First-principles data

Sr2PdHfO6 (P21/c); DFT-r2SCAN; ratio of bulk modulus to shear modulus: 2.02; longitudinal sound velocity: 6.32 km/s; transverse speed of sound: 3.45 km/s; average acoustic velocity: 3.85 km/s; θD: 490 K; κ_min: 1.3 W/m-K
rhombohedral Ba2CuO2Br (R-3m), (10-17) face; DFT-r2SCAN; surface energy per unit area: 0.44 J/m2
orthorhombic La2Ga3Sn3 (Pmmm); DFT-r2SCAN; 4p-projected electron count per Ga site in the occupied bands: 1.7; centroid of the occupied Ga 4p PDOS (EF = 0): -2.73 eV; 5s-projected electron count per Sn site in the occupied bands: 1.4; centroid of the occupied Sn 5s PDOS (EF = 0): -7.03 eV; 5p-projected electron count per Sn site in the occupied bands: 2.4; centroid of the occupied Sn 5p PDOS (EF = 0): -2.54 eV
trigonal La2Ag6In (P-3m1); DFT-r2SCAN; average Bader volume of La: 23.8 Å^3; average Bader volume of Ag: 22.1 Å^3; average Bader volume of In: 24.1 Å^3
rhombohedral BaCa2MgIn4 (R-3m); DFT-r2SCAN; D(EF): 0.33 per eV per atom
monoclinic In2RuO5 (C2/m); DFT-r2SCAN; site magnetic moment (max.): 1.08 μB; spontaneous magnetization: 0.00 T; energy gain of the FM state over the most stable alternative spin configuration: -34 meV per magnetic atom
orthorhombic Na2Pd3Se4 (Fmmm); r²SCAN+D3(BJ); average volume per atom: 22.1 Å³ per atom
orthorhombic NbMoAuAl5 (Pmm2); PET-OMAD-S (machine-learned potential); formation enthalpy: -0.36 eV per atom
cubic SrCdTl2 (Fm-3m); DFT-r2SCAN; formation enthalpy: -0.28 eV per atom
Sr3SbO6 (R-3); DFT-r2SCAN; spontaneous magnetization: 0.075 T; Fermi-level spin polarization: -100 %
tetragonal Sr2ZnMoO6 (I4/m); DFT-r2SCAN; electron Fröhlich coupling constant: 3.70; conduction-band polaron binding energy: 263 meV; electron-polaron mass m_pol: 5.0 m_0; mean LO phonon frequency ωLO: 68 meV
Mg0.25Cd0.75Se/Al0.1875In0.8125As grown on InAs(110); HSE06 + SOC (remark: this method failed a lab check: barrier for electrons); conduction band offset Ec(In0.8125Al0.1875As) − Ec(Cd0.75Mg0.25Se): -0.318 eV
tetragonal AgAlTe2 (P-4m2); DFT (LDA); minimum optical phonon frequency ω_min at the Γ point (imaginary modes negative): 39.28 1/cm
orthorhombic LiAc4CuO8 (Cmmm); DFT-r2SCAN; average electron effective mass: 1.40 m_0
hexagonal HfTi3Al3 (P6_3/m); DFT-r2SCAN; shortest Ti–Al bond length: 2.69 Å; shortest Hf–Al bond length: 2.84 Å
LaMgNiSi2 (I-4m2); DFT-r2SCAN; D(EF): 0.30 per eV per atom